DFT results

We ran DFT-r2SCAN on 99Ru Mössbauer spectroscopy of Sm3Ru [Pnma, no. 62] and found that its δ(Ru) relative to metallic Ru is 0.22 mm/s, its Ru quadrupole interaction eQV_zz is 0.41 mm/s, its EFG tensor eigenvalue Vzz for Ru is 5.31 ×10²¹ V/m² and its Ru quadrupolar asymmetry parameter ηQ is 0.79.

When 99Ru Mössbauer spectroscopy of Nb4RuIr3 [Pmmm, no. 47] is calculated with DFT-r2SCAN, the δ(Ru) relative to metallic Ru is -0.03 mm/s, the Ru quadrupole interaction eQV_zz is 0.43 mm/s, the EFG tensor eigenvalue Vzz for Ru is 5.56 ×10²¹ V/m² and the Ru quadrupolar asymmetry parameter ηQ is 0.05.

When 99Ru Mössbauer spectroscopy of ScRuCuGa [F-43m, no. 216] is calculated with DFT-r2SCAN, the δ(Ru) relative to metallic Ru is -0.28 mm/s and the Ru quadrupole interaction eQV_zz is 0.00 mm/s.

We ran DFT-r2SCAN on 99Ru Mössbauer spectroscopy of ScRuSn2 [I4/mmm, no. 139] and found that its δ(Ru) relative to metallic Ru is -0.50 mm/s, its Ru quadrupole interaction eQV_zz is 0.03 mm/s, its EFG tensor eigenvalue Vzz for Ru is 0.42 ×10²¹ V/m² and its Ru quadrupolar asymmetry parameter ηQ is 0.00.

We ran DFT-r2SCAN on 99Ru Mössbauer spectroscopy of V3Ru2Ga2 [R-3m, no. 166] and found that its δ(Ru) relative to metallic Ru is -0.24 mm/s, its Ru quadrupole interaction eQV_zz is 0.22 mm/s, its EFG tensor eigenvalue Vzz for Ru is 2.82 ×10²¹ V/m² and its Ru quadrupolar asymmetry parameter ηQ is 0.00.

When 99Ru Mössbauer spectroscopy of Nb6CoRu [Pm-3, no. 200] is calculated with DFT-r2SCAN, the δ(Ru) relative to metallic Ru is 0.19 mm/s and the Ru quadrupole interaction eQV_zz is -0.02 mm/s.

We ran DFT-r2SCAN on 99Ru Mössbauer spectroscopy of VRu2Be [P4/mmm, no. 123] and found that its δ(Ru) relative to metallic Ru is -0.06 mm/s, its Ru quadrupole interaction eQV_zz is -0.40 mm/s, its EFG tensor eigenvalue Vzz for Ru is -5.17 ×10²¹ V/m² and its Ru quadrupolar asymmetry parameter ηQ is 0.00.

We ran DFT-r2SCAN on 99Ru Mössbauer spectroscopy of Ru2CrAl [P4/mmm, no. 123] and found that its δ(Ru) relative to metallic Ru is -0.21 mm/s, its Ru quadrupole interaction eQV_zz is -0.32 mm/s, its EFG tensor eigenvalue Vzz for Ru is -4.18 ×10²¹ V/m² and its Ru quadrupolar asymmetry parameter ηQ is 0.52.

We ran DFT-r2SCAN on the 99Ru Mössbauer spectrum of MgRu2Sb2 [I4/mmm] and found that its δ(Ru) relative to metallic Ru is -0.70 mm/s, its Ru quadrupole interaction eQV_zz is -0.03 mm/s, its EFG tensor eigenvalue Vzz for Ru is -0.41 ×10²¹ V/m² and its Ru quadrupolar asymmetry parameter ηQ is 0.00.

We ran DFT-r2SCAN on 99Ru Mössbauer spectroscopy of TaRuSi [Pnma, no. 62] and found that its δ(Ru) relative to metallic Ru is -0.17 mm/s, its Ru quadrupole interaction eQV_zz is 0.12 mm/s, its EFG tensor eigenvalue Vzz for Ru is 1.59 ×10²¹ V/m² and its Ru quadrupolar asymmetry parameter ηQ is 0.28.

We ran DFT-r2SCAN on 99Ru Mössbauer spectroscopy of TiRuRh2 [P4/mmm, no. 123] and found that its δ(Ru) relative to metallic Ru is -0.02 mm/s, its Ru quadrupole interaction eQV_zz is -0.03 mm/s, its EFG tensor eigenvalue Vzz for Ru is -0.43 ×10²¹ V/m² and its Ru quadrupolar asymmetry parameter ηQ is 0.00.

When 99Ru Mössbauer spectroscopy of HfZr2NiRu2Al3 [Amm2, no. 38] is calculated with DFT-r2SCAN, the δ(Ru) relative to metallic Ru is 0.10 mm/s, the Ru quadrupole interaction eQV_zz is 0.77 mm/s, the EFG tensor eigenvalue Vzz for Ru is 10.0 ×10²¹ V/m² and the Ru quadrupolar asymmetry parameter ηQ is 0.10.

We ran DFT-r2SCAN on the 99Ru Mössbauer spectrum of URuSb2 [P4/nmm] and found that its δ(Ru) relative to metallic Ru is -0.51 mm/s, its Ru quadrupole interaction eQV_zz is -0.27 mm/s, its EFG tensor eigenvalue Vzz for Ru is -3.43 ×10²¹ V/m² and its Ru quadrupolar asymmetry parameter ηQ is 0.00.

We ran DFT-r2SCAN on the 99Ru Mössbauer spectrum of Sc4RuRh3 [Pmmm] and found that its δ(Ru) relative to metallic Ru is -0.15 mm/s, its Ru quadrupole interaction eQV_zz is -0.30 mm/s, its EFG tensor eigenvalue Vzz for Ru is -3.85 ×10²¹ V/m² and its Ru quadrupolar asymmetry parameter ηQ is 0.34.

When the 99Ru Mössbauer spectrum of PaRuAsH [P4/nmm] is calculated with DFT-r2SCAN, the δ(Ru) relative to metallic Ru is -0.49 mm/s, the Ru quadrupole interaction eQV_zz is -0.12 mm/s, the EFG tensor eigenvalue Vzz for Ru is -1.53 ×10²¹ V/m² and the Ru quadrupolar asymmetry parameter ηQ is 0.00.

We ran DFT-r2SCAN on 99Ru Mössbauer spectroscopy of U4RuPt [P1, no. 1] and found that its δ(Ru) relative to metallic Ru is 0.05 mm/s, its Ru quadrupole interaction eQV_zz is 0.55 mm/s, its EFG tensor eigenvalue Vzz for Ru is 7.09 ×10²¹ V/m² and its Ru quadrupolar asymmetry parameter ηQ is 0.80.